Calculated properties

Task: estimate the r2SCAN+SOC result for lisiguangite (BiCuPtS₃) (remark: The undoped crystal's own electrons and holes change the coefficient by 10 μV/K or more up to 10¹⁹ per cm³ at 600 K and up to 10²⁰ at 900 K, and the second set's often at heavier doping and lower temperature too. Those values, of which some even have their sign reversed, hang on the gap, and on giving electrons and holes the same relaxation time. r2SCAN usually makes a gap too narrow).
Answer: undoped conductivity over relaxation time (300 K) 0.00027 ×10¹⁸ per Ω m s, undoped conductivity over relaxation time (600 K) 0.071 ×10¹⁸ per Ω m s and undoped conductivity over relaxation time (900 K) 0.55 ×10¹⁸ per Ω m s

Task: estimate the r2SCAN+SOC result for Ba₂Zn₂Sb₂O (space group P6₃/mmc) (remark: The undoped crystal's own electrons and holes change the coefficient by 10 μV/K or more up to 10¹⁹ per cm³ at 900 K, and the second set's often at heavier doping and lower temperature too. Those values hang on the gap, and on giving electrons and holes the same relaxation time. r2SCAN usually makes a gap too narrow. HSE06 gives these bands a gap of 0.85 eV).
Answer: undoped conductivity over relaxation time (600 K) 0.0095 ×10¹⁸ per Ω m s and undoped conductivity over relaxation time (900 K) 0.14 ×10¹⁸ per Ω m s

Q: What does r2SCAN+SOC give for MgHg₃Se₄ (space group P4̄3m) (remark: The undoped crystal's own electrons and holes change the coefficient by 10 μV/K or more up to 10¹⁸ per cm³ at 300 K, up to 10¹⁹ at 600 K and up to 10²⁰ at 900 K, and the second set's often at heavier doping and lower temperature too. Those values, of which some even have their sign reversed, hang on the gap, and on giving electrons and holes the same relaxation time. r2SCAN usually makes a gap too narrow. HSE06 gives these bands a gap of 0.65 eV)?
A: The undoped conductivity over relaxation time (300 K) is 0.018 ×10¹⁸ per Ω m s, the undoped conductivity over relaxation time (600 K) is 0.37 ×10¹⁸ per Ω m s and the undoped conductivity over relaxation time (900 K) is 1.2 ×10¹⁸ per Ω m s.